Task: estimate the r2SCAN result for RbSbBrF$_{3}$ (P$\bar{1}$).
Answer: constant-volume specific heat (Cv, 298 K) 0.394 J/g·K

Task: estimate the r2SCAN result for Cu3WO6 (Pa-3).
Answer: constant-volume specific heat (Cv, 298 K) 0.409 J/g·K

Q: What does r2SCAN give for K$_{2}$LiAlP$_{2}$ (Ibam)?
A: The constant-volume specific heat (Cv, 298 K) is 0.772 J/g·K.